Simulation summary

Sr-Pd-Al compound SrPd$_3$Al$_2$ [P6/mmm, no. 191], (10$\bar{1}$1) surface plane, Al termination above Pd; DFT-r2SCAN; work function: 4.2 eV